Computed values

Ca8MnSi2O14 (#5)
functional: PBE+U
unit cell volume: 642.0 Å³
number of atoms in the cell: 50